First-principles data

PBEsol+DMFT run on RhZr₂Mg (P4mm), +0.5% uniaxial deformation along [110] finished: linear specific heat coefficient γ = 4.228 mJ/(mol K²)
r2SCAN run on Y₅N (R3̄m) finished: heat capacity at constant volume (50 K) = 51.0 J/(mol K), heat capacity at constant volume (100 K) = 99.6 J/(mol K), heat capacity at constant volume (200 K) = 131.4 J/(mol K), heat capacity at constant volume (298 K) = 140.4 J/(mol K), heat capacity at constant volume (600 K) = 147.0 J/(mol K), heat capacity at constant volume (1000 K) = 148.8 J/(mol K)
r2SCAN run on ordered CoGa₀.₅Al₀.₅ (Fm3̄m) finished: convex hull distance ΔE_hull = 2 meV atom⁻¹, cohesive energy = 4.33 eV per atom, N(EF) = 0.21 per eV per atom, bare linear specific-heat coefficient γb = 1.00 mJ/(mol K²), ρ_calc = 7.74 g/cm³
r2SCAN run on La₂OS₂ (Cmc2₁) finished: heat capacity at constant volume (50 K) = 31.0 J/(mol K), heat capacity at constant volume (100 K) = 70.0 J/(mol K), heat capacity at constant volume (200 K) = 103.5 J/(mol K), heat capacity at constant volume (298 K) = 114.0 J/(mol K), heat capacity at constant volume (600 K) = 122.0 J/(mol K), heat capacity at constant volume (1000 K) = 123.5 J/(mol K)
r2SCAN run on ordered AuIn₀.₅Al₀.₅ (P2₁/m) finished: convex hull distance ΔE_hull = 33 meV atom⁻¹, cohesive energy = 3.52 eV per atom, N(EF) = 0.25 per eV per atom, bare linear specific-heat coefficient γb = 1.20 mJ/(mol K²), ρ_calc = 11.71 g/cm³, formation enthalpy with spin-orbit coupling = -0.331 eV per atom
PBEsol+DMFT run on W2TiTe6 (P-6m2) finished: linear specific heat coefficient γ = 5.499 mJ/(mol K²)
r2SCAN, harmonic run on Ga₄BeNiNa₂As₃ (R3m) finished: upper bound over lower bound of the lowest forbidden phonon frequency range (DFT-r2SCAN, 1 if there is none) = 1.11, r2SCAN zero-point vibrational energy = 34.3 meV atom⁻¹, lattice vibrational entropy (r2SCAN, T = 298 K) = 358 J/(mol K)
PBEsol+DMFT run on SrMgNi2Si2 (P-3m1) finished: linear specific heat coefficient γ = 6.684 mJ/(mol K²)
r2SCAN run on Zr6SiSb2 (P-62m) finished: convex hull distance ΔE_hull = 0.0 meV atom⁻¹, cohesive energy = 5.69 eV per atom, N(EF) = 0.31 per eV per atom, bare linear specific-heat coefficient γb = 6.57 mJ/(mol K²), ρ_calc = 6.95 g/cm³, formation enthalpy with spin-orbit coupling = -0.815 eV per atom
PBEsol+DMFT run on HfCo₂Si₂ (I4/mmm), +1% uniaxial deformation along [110] finished: linear specific heat coefficient γ = 8.390 mJ/(mol K²)
PBEsol+DMFT run on Ni5Ge (Cmmm) finished: linear specific heat coefficient γ = 31.716 mJ/(mol K²)
r2SCAN+rVV10 run on ordered Hg₀.₂Cd₀.₈S (R3m) finished: heat capacity at constant volume (50 K) = 18.6 J/(mol K), heat capacity at constant volume (100 K) = 30.8 J/(mol K), heat capacity at constant volume (200 K) = 42.8 J/(mol K), heat capacity at constant volume (298 K) = 46.4 J/(mol K), heat capacity at constant volume (600 K) = 49.0 J/(mol K), heat capacity at constant volume (1000 K) = 49.6 J/(mol K)
r2SCAN run on InNiSm (P6̄2m) finished: S_vib at 50 K = 18.0 J/(mol K), S_vib at 100 K = 51.6 J/(mol K), S_vib at 200 K = 97.5 J/(mol K), S_vib at 298 K = 126.3 J/(mol K), S_vib at 600 K = 177.9 J/(mol K), S_vib at 1000 K = 216.0 J/(mol K)
r2SCAN run on In₃Cu₂PtSc₃ (P6̄2m) finished: convex hull distance ΔE_hull = 60 meV atom⁻¹, cohesive energy = 4.24 eV per atom, N(EF) = 0.51 per eV per atom, bare linear specific-heat coefficient γb = 10.71 mJ/(mol K²), ρ_calc = 7.78 g/cm³, formation enthalpy with spin-orbit coupling = -0.595 eV per atom
r2SCAN run on CoFeP (P4/nmm) finished: convex hull distance ΔE_hull = 48 meV atom⁻¹, cohesive energy = 4.64 eV per atom, N(EF) = 0.37 per eV per atom, bare linear specific-heat coefficient γb = 2.64 mJ/(mol K²), ρ_calc = 7.20 g/cm³
PBEsol+DMFT run on Ga₂NiCo₄Ru (R3̄m) finished: linear specific heat coefficient γ = 120.56 mJ/(mol K²)
r2SCAN run on GaPt₆Mo (P4/mmm) finished: convex hull distance ΔE_hull = 49 meV atom⁻¹, cohesive energy = 5.67 eV per atom, N(EF) = 0.53 per eV per atom, bare linear specific-heat coefficient γb = 9.92 mJ/(mol K²), ρ_calc = 18.3 g/cm³, formation enthalpy with spin-orbit coupling = -0.330 eV per atom
r2SCAN, harmonic run on Fe6GeB2 (C2/m) finished: upper bound over lower bound of the lowest forbidden phonon frequency range (DFT-r2SCAN, 1 if there is none) = 1.42, r2SCAN zero-point vibrational energy = 55.7 meV atom⁻¹, lattice vibrational entropy (r2SCAN, T = 298 K) = 201.6 J/(mol K)
r2SCAN run on CuPd₂Ca₂ (C2/c) finished: convex hull distance ΔE_hull = 13 meV atom⁻¹, cohesive energy = 3.81 eV per atom, N(EF) = 0.30 per eV per atom, bare linear specific-heat coefficient γb = 3.55 mJ/(mol K²), ρ_calc = 5.78 g/cm³
PBEsol+DMFT run on CoTe₅ (P2/m), at p = 1 GPa finished: linear specific heat coefficient γ = 10.260 mJ/(mol K²)
r2SCAN run on ZnY₃Si₂ (Pnma) finished: convex hull distance ΔE_hull = 16 meV atom⁻¹, cohesive energy = 4.59 eV per atom, N(EF) = 0.44 per eV per atom, bare linear specific-heat coefficient γb = 6.18 mJ/(mol K²), ρ_calc = 4.73 g/cm³
r2SCAN run on Zn₂Au₄MgLa (R3̄m) finished: convex hull distance ΔE_hull = 60 meV atom⁻¹, cohesive energy = 3.34 eV per atom, N(EF) = 0.40 per eV per atom, bare linear specific-heat coefficient γb = 7.52 mJ/(mol K²), ρ_calc = 11.5 g/cm³, formation enthalpy with spin-orbit coupling = -0.566 eV per atom
r2SCAN run on Bi₂In₉Zn (P4/mmm) finished: convex hull distance ΔE_hull = 84 meV atom⁻¹, cohesive energy = 2.25 eV per atom, N(EF) = 0.45 per eV per atom, bare linear specific-heat coefficient γb = 12.8 mJ/(mol K²), ρ_calc = 7.83 g/cm³, formation enthalpy with spin-orbit coupling = 0.044 eV per atom
r2SCAN run on HoAsO4 (I41/amd) finished: S_vib at 50 K = 7.2 J/(mol K), S_vib at 100 K = 30.0 J/(mol K), S_vib at 200 K = 78.0 J/(mol K), S_vib at 298 K = 118.2 J/(mol K), S_vib at 600 K = 204.6 J/(mol K), S_vib at 1000 K = 276.6 J/(mol K)